Task: estimate the SevenNet-l3i5+D3(BJ) (machine-learned potential) result for Sr2SF2 (I4/mmm, no. 139).
Answer: volume of the conventional unit cell (Z = 2) 193.5 Å³

Q: What does DFT (PBEsol) give for NbFe2Ni5 (I4/mmm)?
A: The volume of the conventional unit cell (16 atoms) is 182.4 Å³.